triclinic C13H16N4O3 (P-1) | r2SCAN+rVV10 | G-modulus 6.2 GPa | E 16.6 GPa | Poisson's coefficient ν 0.33 | ρ 1.44 g/cm3 | bulk modulus of elasticity 14.9 GPa | universal elastic anisotropy index 7.3
Y3Ru2In (P4/mmm) | r2SCAN | G-modulus 40.7 GPa | E 106 GPa | Poisson's coefficient ν 0.30 | ρ 7.37 g/cm3 | bulk modulus of elasticity 89.7 GPa | universal elastic anisotropy index 0.33
tetragonal ErCrO4 (I4122) | r2SCAN+U | G-modulus 54.7 GPa | E 146 GPa | Poisson's coefficient ν 0.34 | ρ 6.12 g/cm3 | bulk modulus of elasticity 146 GPa | universal elastic anisotropy index 1.9
monoclinic Sc4BiPSe2 (P2/m) | r2SCAN | G-modulus 51.6 GPa | E 128 GPa | Poisson's coefficient ν 0.24 | ρ 5.53 g/cm3 | bulk modulus of elasticity 81.2 GPa | universal elastic anisotropy index 0.40